CsLi$_{2}$As (Pmmn, #59) by r2SCAN+rVV10 → a-axis hole mass m$_{h}$,a 0.27 mₑ, m$_{h}$* (∥ b) 0.83 mₑ
BaYIO$_{6}$ (P312, #149) by DFT (r2SCAN) → m$_{h}$ (∥ ab) 4.2 mₑ, hole effective mass along c 5.2 mₑ
C12H11N3O4 (P21) by r2SCAN+rVV10 → m$_{h}$* (∥ b) 8.7 mₑ
K$_{3}$Dy$_{2}$HoSe$_{6}$ (C2/m, #12) by r2SCAN+rVV10 → m$_{h}$* (∥ b) 0.49 mₑ, a-axis hole mass m$_{h}$,a 0.49 mₑ, hole effective mass perpendicular to the ab plane 3.0 mₑ
Na$_{2}$Cm$_{2}$Ti$_{3}$O$_{10}$ (I4/mmm, #139) by DFT (r2SCAN) → m$_{h}$ (∥ ab) 3.3 mₑ
SrAgGaF$_{6}$ (P-31c, #163) by DFT (r2SCAN) → m$_{h}$ (∥ ab) 8.5 mₑ, hole effective mass along c 9.1 mₑ
BaMgCdAs$_{2}$ (P3m1, #156) by r2SCAN+rVV10 → m$_{h}$ (∥ ab) 0.35 mₑ, hole effective mass along c 0.73 mₑ
Ba4YNp3O12 (C2/m) by DFT (r2SCAN) → m$_{h}$* (∥ b) 15 mₑ, m$_{h}$* (17° from c*) 15 mₑ, hole eff. mass (17° from a) 28 mₑ